{"compound": "Mn3Ga", "space_group": "Fm-3m", "method": "DFT-HSE06", "remark": "not the ground state", "volume of the unit cell [Å³]": 264.6, "number of atoms in the cell": 16}
{"compound": "SnGe4Si", "space_group": "P3m1", "method": "DFT-r2SCAN", "unit cell volume [Å³]": 145.4, "number of atoms in the cell": 6}
{"compound": "Mn2TiK3P3S", "space_group": "Cm", "method": "r2SCAN+rVV10", "volume of the unit cell [Å³]": 490.8, "number of formula units Z": 2}
{"compound": "wurtzite GaP", "space_group": "P6_3mc", "method": "PBE+D3", "unit cell volume (4 atoms) [Å³]": 83.72}
{"compound": "Ca5Sb2Te2", "space_group": "R-3m", "method": "DFT-HSE06", "volume of the unit cell (hexagonal axes, 27 atoms) [Å³]": 912.3, "volume per atom [Å³]": 33.79}
{"compound": "MoPt", "space_group": "Pmma", "method": "DFT-PBEsol", "cell volume V (4 atoms) [Å³]": 59.50, "volume per atom [Å³]": 14.87}
{"compound": "PtSnTiS6", "space_group": "P-31c", "method": "r2SCAN+rVV10", "unit-cell volume [Å³]": 379.5, "number of atoms in the cell": 18}
{"compound": "AlIn2P3", "space_group": "P-3m1", "method": "DFT-PBE", "unit-cell volume (6 atoms) [Å³]": 117.3, "volume per atom [Å³]": 19.55}